Calculated properties

| crystal | space group | method | result |
|---|---|---|---|
| MnCoSi₄ | P4/mmm | r²SCAN | volume of the conventional unit cell (6 atoms) 75.60 Å³ |
| ZrIr2 | Fd-3m | PET-OMAD-S (machine-learned potential) | unit-cell volume 396.3 Å³; number of formula units Z 8; volume per atom 16.51 Å³ |
| TiV₂N | P4/nmm | HSE | volume of the unit cell 91.44 Å³; number of formula units Z 2 |
| Pd₅GaAs | P4/mmm | r²SCAN | volume of the conventional unit cell 107.9 Å³; number of formula units Z 1; volume per atom 15.41 Å³ |